First-principles data

band alignment in G0W0 (on r2SCAN's bands) predicts that the (100) surface of alpha-KNO3 (Pnma) (remark: about 0.5 eV less on a face of like energy) has an IP (G0W0, most stable surface) of 9.10 eV and a surface one-shot GW electron affinity at the most stable facet of 1.47 eV.